DFT results

[DFT-PBEsol] KCsMg2As2 in P4mm: cell volume V (6 atoms) = 172.8 Å³, volume per atom = 28.79 Å³
[PW91] Cu in Fm-3m: unit cell volume = 46.98 Å³, number of atoms in the cell = 4
[DFT-PBEsol] La2Al3Sn in Pmm2: cell volume (6 atoms) = 151.3 Å³, volume per atom = 25.21 Å³
[DFT-r2SCAN] HfOsB in P-62m: cell volume = 235.3 Å³, number of atoms in the cell = 18
[B3LYP] Ca27SnC27Se8 in P-6m2: conventional cell volume (63 atoms) = 1244 Å³, volume per atom = 19.74 Å³
[B3LYP] In2Te3 in Imm2: cell volume V = 407.9 Å³, number of atoms in the cell = 10, volume per atom = 40.79 Å³
[DFT-r2SCAN] NaCd2GaSe4 in I-4: cell volume V = 445.7 Å³, number of formula units Z = 2, volume per atom = 27.86 Å³
[HSEsol] Ba5Ta4S15 in R-3m: unit cell volume (hexagonal axes) = 1694 Å³, number of atoms in the cell = 72
[DFT-PBEsol] K2MoO4 in Fd-3m: cell volume (56 atoms) = 969.9 Å³
[SevenNet-0 (machine-learned potential)] BaTiRuO6 in P-31m: cell volume (Z = 2) = 278.8 Å³, volume per atom = 15.49 Å³
[DFT-r2SCAN] Co4Rh in I4/m: cell volume V (10 atoms) = 116.5 Å³
[DFT-r2SCAN] CsP3O8 in P-1: volume of the conventional unit cell = 416.9 Å³, number of atoms in the cell = 24
[DFT-r2SCAN] Sr2ScAsO6 in Fm-3m: unit-cell volume = 476.4 Å³, number of formula units Z = 4
[DFT (LDA)] NiPd in R-3m: unit cell volume (hexagonal axes) = 74.17 Å³, number of formula units Z = 3
[r²SCANh] La2CoGaO6 in R-3: volume of the conventional unit cell (hexagonal axes) = 337.5 Å³, number of atoms in the cell = 30
[PET-OMat-S (machine-learned potential)] Pd3Pt3Si8 in P2/m: cell volume (14 atoms) = 226.4 Å³
[MACE-MPA-0 (machine-learned potential)] MgHgZn2S4 in R3m: cell volume V (hexagonal axes, 24 atoms) = 542.2 Å³
[DFT-r2SCAN] YOF in P4/nmm: cell volume V = 69.90 Å³, number of atoms in the cell = 6
[r²SCAN+rVV10] Ca3MgO in Pm-3m: unit cell volume (5 atoms) = 120.9 Å³, volume per atom = 24.17 Å³
[DFT-r2SCAN] Ta2NiC in P4/nmm: conventional cell volume = 103.1 Å³, number of formula units Z = 2, volume per atom = 12.89 Å³
[DFT-r2SCAN] Ga3V3N8 in P-6: volume of the unit cell = 180.5 Å³, number of atoms in the cell = 14, volume per atom = 12.89 Å³
[r²SCAN+SOC] BaSr3CaZn in I4/mmm: unit cell volume (Z = 4) = 1107 Å³
[DFT-r2SCAN] PrZnSn in Pnma: volume of the unit cell = 294.6 Å³, number of formula units Z = 4
[MACE-MPA-0 (machine-learned potential)] Na2SbNbO6 in P4/mmm: cell volume V (10 atoms) = 126.5 Å³, volume per atom = 12.65 Å³
[r²SCAN+rVV10] La3AlO in Pm-3m: volume of the unit cell (5 atoms) = 126.4 Å³, volume per atom = 25.28 Å³
[r²SCAN+rVV10] YNb3S6 in P6322: unit cell volume = 400.0 Å³, number of formula units Z = 2, volume per atom = 20.00 Å³
[PET-MAD-S 1.6 (machine-learned potential)] Cu3Au-type HfIr3: unit-cell volume = 61.41 Å³, number of atoms in the cell = 4
[SevenNet-l3i5 (machine-learned potential)] MnCdSb2S2 in Pm: cell volume = 133.1 Å³, number of atoms in the cell = 6
[DFT-r2SCAN] Hg3SnSeTe3 in R3m: conventional cell volume (hexagonal axes) = 670.2 Å³, number of formula units Z = 3, volume per atom = 27.92 Å³
[EAM (force field)] ZrNi6Pt2 in Immm: cell volume = 224.3 Å³, number of atoms in the cell = 18
[DFT-PBEsol] Sc2V3Fe in P6_3/mmc: volume of the unit cell = 182.9 Å³, number of atoms in the cell = 12
[r²SCAN+rVV10] PuHCl6 in C2/c: cell volume V = 898.2 Å³, number of formula units Z = 4